Mg2CrN3 in Cmc21 by r2SCAN meta-GGA (remark: without LO-TO splitting) -> maximum zone-center phonon frequency (no LO-TO splitting) 857 cm^-1
AgGaS2 in Pna21 by r2SCAN meta-GGA -> Ag-projected ⟨ω$_{ph}$⟩ 70 cm^-1, Ga-projected ⟨ω$_{ph}$⟩ 179 cm^-1, S-projected ⟨ω$_{ph}$⟩ 263 cm^-1
Lu$_{2}$Nb$_{2}$S$_{3}$O$_{5}$ in P1 by DFT (PBEsol) -> incompressibility 107 GPa
amorphous Si$_{65}$H$_{22}$N$_{7}$C$_{6}$ (ρ = 2.010 g/cm³) by r²SCAN+rVV10 (remark: a learned potential made the glass; the alloy has partly unmixed) -> average Born effective charge of C -0.54 e, average Born effective charge of H -0.26 e, average Born effective charge of N -3.13 e, average Born effective charge of Si 0.48 e
RaLaFeO$_{4}$ in I4mm by r²SCAN+U -> closest Fe–O contact distance 1.92 angstrom, closest La–O contact distance 2.23 angstrom, closest Ra–O contact distance 2.74 angstrom
AlSiSb in P-3m1 by HSE06 hybrid DFT (remark: doubtful: it includes the strain energy of another functional's geometry) -> formation energy per atom 0.0 eV atom⁻¹
ordered Ti$_{2}$Se$_{2.5}$S$_{0.5}$ in C2/m by r2SCAN meta-GGA -> reflectance dip wavelength 440 nm, reflectivity at the dip wavelength 28 %
CaPdBN in P4/nmm by HSE06+SOC -> 300 K thermoelectric power (TEP) without doping -38 μV/K, 600 K thermoelectric power (TEP) without doping -27 μV/K, 900 K thermoelectric power (TEP) without doping -22 μV/K